According to GGA-PBEsol, cubic Mn3AlC in #221 has a total magnetic moment of 3.71 μB per formula unit. At the GGA-PBEsol level, trigonal MgDy2S3 in #164 (remark: another spin order may be lower) shows a total spin moment of 8.97 μB per formula unit. At the AM05 level, tetragonal PdNi3 in #123 shows a net moment per formula unit of 2.24 μB. According to r²SCAN+rVV10, Sc2Si5Sb3 in R-3m has a M_tot per f.u. of 0.00 Bohr magnetons. According to SCAN, CoPt in Pm-3m (remark: another spin order may be lower) has a magnetic moment per formula unit of 2.43 μB. At the r²SCAN level, orthorhombic Rb3AgO2 in #72 shows a M_tot per f.u. of 0.00 Bohr magnetons. According to r²SCAN, hexagonal NbCrSi in #189 has a magnetic moment per formula unit of 2.2 μB. At the r²SCAN level, Sr3Fe2TeO9 in C2/m shows a net magnetic moment of 0.00 μB per formula unit. At the r²SCAN level, Cs2CaF4 in I4/mmm shows a magnetic moment of 0.00 μB/formula unit. At the r²SCAN level, orthorhombic Ba4FeTaO8 in #65 shows a magnetic moment of 0.00 μB/formula unit. According to PBE0, cubic HgTi8Sn7F48 in #225 has a total magnetic moment of 0.00 μB per formula unit. At the r²SCAN+rVV10 level, Mo8BS16Br3 in R3 shows a net moment per formula unit of 0.00 μB. According to r²SCAN, tetragonal Ta2Cu in #139 has a magnetic moment of 0.00 μB/formula unit. At the r²SCAN level, CuSe2 in R-3m shows a total spin moment per formula unit of 0.00 μB. At the r²SCAN+U+rVV10 level, orthorhombic Cs2CoCl4 in #62 shows a magnetic moment of 0.00 μB/formula unit. At the r²SCAN level, orthorhombic YWC2 in #62 shows a total spin moment of 0.00 μB/formula unit.